InGaPAs (space group P3m1) | PBE+D3(BJ) | cell volume (4 atoms): 97.23 Å³
tungsten dioxide (space group Cmcm) | DFT (PBEsol) | cell volume (Z = 4): 115.9 Å³
MnGaO₃ (space group C2/m) | r2SCAN meta-GGA | cell volume: 220.0 Å³ | number of atoms in the cell: 20
CsTlCd₂Sb₂ (space group P3̄m1) | MACE-MPA-0 (machine-learned potential) | cell volume: 213.4 Å³ | number of formula units Z: 1 | volume per atom: 35.57 Å³
magnesium selenite (space group R3̄) | r2SCAN meta-GGA | cell volume (hexagonal axes): 1158 Å³ | number of formula units Z: 18
CuSnBi (space group F4̄3m) | HSE12 | cell volume: 291.1 Å³ | number of formula units Z: 4
In2Sn7 (space group P-31m) | PET-OMAD-S (machine-learned potential) | cell volume (9 atoms): 235.3 Å³
BaSb₂Te₄ (space group Pnma) | HSEsol | cell volume: 957.0 Å³ | number of atoms in the cell: 28
TlPm₄Te₃ (space group Cmmm) | r²SCAN+rVV10 | cell volume: 500.6 Å³ | number of atoms in the cell: 16
zinc-blende CuCl (space group F-43m) | PBE+D3(BJ) | cell volume (Z = 4): 153.5 Å³
Ta₅WN₃ (space group Cm) | DFT (PBE) | cell volume: 238.9 Å³ | number of atoms in the cell: 18
BaGa₂SiS₆ (space group P1) | HSE06 hybrid DFT | cell volume: 234.7 Å³ | number of atoms in the cell: 10